Simulation summary

PET-OMAD-S (machine-learned potential) gives MoTiN in I-4m2 a shear modulus (VRH average) of 105.7 GPa, an E<sub>Hill</sub> of 273.4 GPa, an elastic constant C<sub>11</sub> of 428.7 GPa, an elastic constant C<sub>12</sub> of 128.5 GPa, an elastic constant C<sub>13</sub> of 165.5 GPa and an elastic constant C<sub>33</sub> of 256.6 GPa.
GGA-PBEsol predicts that cubic ReO<sub>3</sub> in Pm-3m has a D(E) averaged from about 0.2 eV below to about 0.2 eV above E<sub>F</sub> of 0.216 states/eV per atom and an avg. Fermi velocity v<sub>F</sub> of 8.772 10⁵ m/s.
r²SCAN predicts that In<sub>5</sub>Cu<sub>2</sub>Li<sub>3</sub>O<sub>10</sub> in P2/m has a ρ of 5.87 g/cm³, an energy above the lowest-energy combination of other phases of 39 meV per atom and an atomisation energy per atom of 4.32 eV/atom.
r²SCAN predicts that Ga<sub>2</sub>CaSiO<sub>6</sub> in P2<sub>1</sub> has an electron density-of-states effective mass of 0.45 mₑ, a lightest principal electron mass of 0.44 mₑ, a heaviest principal electron mass of 0.48 mₑ, an interband spacing to the next-higher band at the electron band edge of 1.98 eV, a hole DOS mass of 11.31 mₑ and a hole effective mass in the lightest direction of 1.97 mₑ.
vdW-DF-cx predicts that BiBrF2 in Pmmn has a net magnetic moment μ of 0.0 μB per atom.
GGA-PBEsol gives wurtzite SiC a calculated lowest direct band-gap energy E<sub>dir</sub> of 3.859 eV. In the lab, SiC (cubic, F-43m) shows a smallest direct gap of 6.0 eV (300 K).
r²SCAN predicts that In<sub>2</sub>RhNa in Cmcm has a ρ of 6.86 g/cm³, an energy above the lowest-energy combination of other phases of 72 meV per atom, an atomisation energy per atom of 3.14 eV/atom and a D(E<sub>F</sub>) of 0.38 per eV per atom.
GGA-PBEsol predicts that half-Heusler SnAuMg in F-43m has a formation energy of -0.5 eV/atom.